Calculated properties

Formula & Space group & System & Method & Result \\
\hline
Ti$_{2}$Ni$_{9}$Rh & P4/mmm & - & r2SCAN & states at the Fermi level per eV per atom of its element (Ti 3d) 0.32; states at the Fermi level per eV per atom of its element (Ni 3d) 0.65; states at the Fermi level per eV per atom of its element (Rh 4d) 1.53 \\
Ta$_{2}$Pd & P4/nmm & - & EAM (force field) & lowest optical phonon at the zone centre (negative if imaginary) 71.92 cm⁻¹ \\
La$_{2}$BiInO$_{7}$ & Imma & - & r2SCAN & electron effective mass 0.46 electron masses \\
Sr$_{2}$Pt$_{3}$O$_{8}$ & R$\bar{3}$m & - & r2SCAN & bulk modulus 127 GPa \\
Ta$_{3}$Co$_{5}$ & Cmcm & - & r2SCAN & mean Bader basin volume (Ta) 13.5 Å³; mean Bader basin volume (Co) 13.2 Å³ \\
InMo2O7F & P2/c & - & r2SCAN & quadrupole coupling size (Mo) 5.50 MHz; highest NQR line (Mo) 1.47 MHz; field gradient Vzz (F) 14.0 ×10²¹ V/m²; field gradient's asymmetry (F) 0.00 \\
Zr$_{2}$Au$_{4}$Ga$_{3}$ & C2/m & - & PET-MAD-S 1.6 (machine-learned potential) & formation energy -0.43 eV per atom \\
LiInSn$_{2}$O$_{6}$ & R3 & - & SevenNet-0+D3(BJ) (machine-learned potential) & volume 11.9 Å³ per atom \\
wurtzite indium phosphide & P6$_{3}$mc & tin substituting for indium, growth conditions most conducive to defect formation & r2SCAN+rVV10 with HSE06 band edges & formation energy with Fermi level in mid gap 0.04 eV \\
Y2NiF8 & C2/m & - & r2SCAN+U & bulk modulus 98 GPa \\
Be$_{2}$Am$_{2}$GeO$_{7}$ & P$\bar{4}$2$_{1}$m & - & r2SCAN & sizes of spin moments (with spin-orbit coupling, Am) 5.27 μB; net spin moment (with spin-orbit coupling) 11.69 μB per formula unit \\
C$_{14}$H$_{16}$N$_{2}$OS & P2$_{1}$ & - & HSE06 & theoretical band gap 3.70 eV \\
NiCu & I4$_{1}$/amd & - & r2SCAN & reflectance (450 nm) 60 %; reflectance (550 nm) 63 %; reflectance (633 nm) 68 %; reflectance (650 nm) 68 % \\
tetragonal sodium thiophosphate & - & - & LAK & formation energy -1.08 eV per atom \\
Y$_{3}$Te$_{4}$ & Pm$\bar{3}$m & - & r2SCAN+rVV10 & shear modulus 33 GPa; Young's modulus 84 GPa \\
W & Im-3m & -0.5% uniaxial strain along [111] & EAM (force field) & energy relative to the unstrained cell 0.513 meV/atom; uniaxial stress, positive in tension -2.154 GPa \\